DFT results

technetium trioxide (TcO$_3$) [P4/nmm] was studied in r²SCAN, where its unit cell volume (Z = 2) equals 104.6 Å³.
Within PET-MAD-S 1.6+D3(BJ) (machine-learned potential), Fr$_2$S$_3$ [Cmc2$_1$] is found to have a volume of the unit cell (20 atoms) of 721.2 Å³ and a volume per atom of 36.06 Å³.
CaGa3 [I41/amd] was studied in r²SCAN+rVV10, where its unit cell volume (32 atoms) equals 655.7 Å³.
Within r²SCAN, LuO$_2$ [C2/m] is found to have a unit cell volume (12 atoms) of 145.2 Å³.
Within revPBE+D3(BJ), trigonal magnesium bismuthide is found to have a volume of the conventional unit cell of 135.5 Å³ and a number of formula units Z of 1.
C$_{20}$H$_{12}$F$_4$N$_2$ [P2$_1$/c] was studied in r²SCAN+rVV10, where its conventional cell volume (Z = 2) equals 723.5 Å³.
Within PET-MAD-S 1.6 (machine-learned potential), BaClF [F$\bar{4}$3m] is found to have a unit cell volume of 326.5 Å³ and a number of formula units Z of 4.
Within r²SCAN+rVV10, As$_4$Ba$_2$Cd$_2$Sr [C2/m] is found to have a cell volume V (18 atoms) of 510.1 Å³.
Ni$_3$Te [I4/mmm] was studied in r²SCAN+rVV10, where its cell volume equals 251.4 Å³, its number of atoms in the cell equals 16 and its volume per atom equals 15.71 Å³.
InAu6Dy [Pmmn] was studied in PBE, where its unit cell volume (16 atoms) equals 313.6 Å³ and its volume per atom equals 19.60 Å³.
Within r²SCAN+rVV10, HoPtSb [F-43m] is found to have a unit cell volume (Z = 4) of 277.3 Å³.
Within rSCAN, antifluorite sodium selenide [Fm$\bar{3}$m] is found to have a volume of the conventional unit cell (12 atoms) of 312.1 Å³.
Within LAK, Cu$_2$P$_2$Th [P$\bar{3}$m1] is found to have a unit cell volume (Z = 1) of 93.90 Å³.
B$_2$HfNi$_2$W [Pmn2$_1$] was studied in r²SCAN, where its conventional cell volume (12 atoms) equals 131.3 Å³.
Within LDA, Ga$_4$O$_3$ [P2$_1$/m] is found to have a conventional cell volume of 178.3 Å³ and a number of formula units Z of 2.
Within r²SCAN, C$_4$Nb$_3$TaTi [Cm] is found to have a cell volume V (Z = 2) of 220.0 Å³.
Within CHGNet 0.3.0 (machine-learned potential), rutile nickel(II) fluoride is found to have a unit cell volume (6 atoms) of 69.24 Å³ and a volume per atom of 11.54 Å³.
Within r²SCAN, InO$_3$Sc [P3m1] is found to have a unit cell volume (5 atoms) of 58.75 Å³ and a volume per atom of 11.75 Å³.
Rb2NaMnF6 [I4/mmm] was studied in r²SCAN+U+rVV10, where its volume of the unit cell (Z = 2) equals 294.2 Å³.
MnTa [Pm$\bar{3}$m] was studied in LDA, where its unit cell volume (2 atoms) equals 27.03 Å³ and its volume per atom equals 13.52 Å³.
Within r²SCAN+rVV10, AsGeKTe$_3$ [P2$_1$/m] is found to have a unit cell volume of 385.1 Å³ and a number of formula units Z of 2.
Within HSE06, barium aluminum niobate (Ba$_2$AlNbO$_6$) [Fm$\bar{3}$m] is found to have a volume of the conventional unit cell (40 atoms) of 501.8 Å³.
Ni$_4$O$_8$U [C2/m] was studied in r²SCAN+U, where its cell volume V (Z = 2) equals 301.3 Å³.
Dy$_2$InSe$_4$Tl [R$\bar{3}$m] was studied in r²SCAN+rVV10, where its cell volume V (hexagonal axes) equals 674.6 Å³, its number of formula units Z equals 3 and its volume per atom equals 28.11 Å³.